Calculations on Sr3LaCd4 (P4/mmm, #123) with r2SCAN yield a closest La–Cd contact distance of 3.40 angstrom and a closest Sr–Cd contact distance of 3.48 angstrom.
Calculations on rock-salt gallium(II) telluride (uniaxial ε_[001] = +1.5%, ε_⊥ = 0) with LDA yield a near-Fermi-level density of states (DOS, window half-width ≈ 0.2 eV) of 0.389 states/eV per atom, a Fermi velocity averaged over the Fermi surface of 11.64 10⁵ m/s, a total energy per atom referenced to zero strain of 1.460 meV atom⁻¹ and a uniaxial normal stress (compression negative) of 1.385 GPa.
Calculations on the SrPdO3(111) surface (C222_1, #20) (terminated by O over SrO, from the bulk band edges) with HSE06 yield a surface EA of 3.61 eV.
With r2SCAN, we obtain for ordered Mg0.5Zn0.5Ag (P4/mmm, #123) a bare plasma frequency ω_pl of 8.72 eV, a v_F,rms of 13.8 ×10⁵ m/s, a λ × ρ_0 of 9.14 ×10⁻¹⁶ Ω m², a lowest free-carrier plasma energy of 8.71 eV, a Drude plasma energy (maximum over directions) of 8.73 eV and a product of resistivity and electron mean free path along the most favourable axis of 9.04 ×10⁻¹⁶ Ω m².
Calculations on C14H9BrOS (P2_1, #4) with r2SCAN+rVV10 yield an average QTAIM atomic volume of C of 10.1 Å3, an average QTAIM atomic volume of H of 6.1 Å3, an average QTAIM atomic volume of O of 14.6 Å3, an average QTAIM atomic volume of S of 25.9 Å3 and an average QTAIM atomic volume of Br of 34.1 Å3.
Calculations on Bi on Al's site in Al2BiSb (I-42d) (in the growth that favours it most) with r2SCAN+rVV10 with HSE06 band edges (remark: further charges may be stable) yield a formation energy at the VBM for charge state +1 of 0.96 eV, a formation energy at the VBM for charge state 0 of 1.47 eV, a formation energy at the VBM for charge state -1 of 2.90 eV, a formation energy at the VBM for charge state -2 of 4.20 eV and a formation energy at the VBM for charge state -3 of 6.05 eV.
With HSE06, we obtain for GaAl2P2Sb (Imm2, #44) a calculated lowest direct band-gap energy E_dir of 1.468 eV.
Calculations on MgGaIO6 (P-31c, #163) with r2SCAN yield a main component V_zz of the EFG tensor at O of 13.6 ×10²¹ V/m², a η of the EFG at O of 0.70, an abs(C_Q) for O of 8.44 MHz and an O NQR frequency ν_NQR (highest line) of 2.35 MHz.
Calculations on Y2Mn5B4 (Fmmm) with r2SCAN yield a N(E_F) of 0.41 per eV per atom.
With r2SCAN, we obtain for Na2MnSnSe4 (I-4) a θ_D from elastic constants of 146.1 K.
With r2SCAN, we obtain for TiPd4Zn2In (P4/mmm) a L* (CIELAB colour) of 79, an a* (CIELAB colour) of -3, a CIE b* of 5 and a CIELAB chroma C* of 6.
Calculations on C22H30N4O6 (P-1) with r2SCAN+rVV10 yield a closest H–O contact distance of 1.00 angstrom, a closest C–H contact distance of 1.08 angstrom, a closest C–O contact distance of 1.24 angstrom, a closest C–N contact distance of 1.31 angstrom and a nearest-neighbour spacing d(C–C) of 1.38 angstrom.
With r2SCAN, we obtain for Ta4CP2 (P-62m, #189) a volume per atom of 14.3 Å^3/atom.
Measurements on MgV2O4 (spinel, Fd-3m) find a Curie-Weiss temperature of -750 K. Calculations on MgV2O4 (Pbcm, #57) with r2SCAN yield a magnetic ordering temperature in the mean-field approximation of 564 K and a Weiss constant θ of -301 K.
With HSE06+SOC, we obtain for ZnIn2SnSb4 (I-42m, #121) a thermoelectric power of the undoped crystal at 300 K of -294 μV/K, a thermoelectric power of the undoped crystal at 600 K of -162 μV/K and a thermoelectric power of the undoped crystal at 900 K of -130 μV/K.
Calculations on ordered ScPtIn1.5Al0.5 (Cm, #8) with r2SCAN yield an interband ε_2 at 3 eV of 14 and an interband ε_2 at 5 eV of 9.1.